Within r2SCAN+rVV10, Tl₂AgBr₃Cl in Amm2 is found to have a hole mass along the a-axis of 0.44 m_e, a m*_h,∥c of 0.51 m_e and a b-axis hole mass m_h,b of 0.77 m_e.
Within r2SCAN, K3GaH6 in Cmc21 is found to have a m*_h,∥c of 1.0 m_e, a b-axis hole mass m_h,b of 7.9 m_e and a hole mass along the a-axis of 12 m_e.
Within r2SCAN+rVV10, Rb₂PrErTe₄ in P2/m is found to have a b-axis hole mass m_h,b of 0.39 m_e, a hole mass along the a-axis of 0.39 m_e and a m_h* (⊥ ab plane) of 2.4 m_e.
Within r2SCAN+rVV10, BaS in P63/mmc is found to have an effective mass of holes in the a–b plane of 1.7 m_e and a m*_h,∥c of 0.26 m_e.
Within r2SCAN, ordered Mg₀.₈₇₅Cd₀.₀₆₂₅Zn₀.₀₆₂₅O in P4/mmm is found to have an effective mass of holes in the a–b plane of 6.5 m_e and a m*_h,∥c of 0.57 m_e.
Within r2SCAN, zabuyelite (lithium carbonate) is found to have a hole effective mass m_h* at 11° from the (100) normal of 2.9 m_e, a b-axis hole mass m_h,b of 19 m_e and a m_h* (11° from c) of 41 m_e.
La₃CoSiS₇ in P6₃ was studied in r2SCAN, where its m*_h,∥c equals 1.4 m_e.
NaYCdF₆ in P3 was studied in r2SCAN, where its effective mass of holes in the a–b plane equals 20 m_e and its m*_h,∥c equals 5.2 m_e.